- Al2As2InP (space group No. 119): LDA unit-cell volume 276.2 Å³, number of formula units Z 2, volume per atom 23.02 Å³
- Ag2Br2HgI2 (space group No. 1): optB88-vdW unit-cell volume 246.0 Å³, number of atoms in the cell 7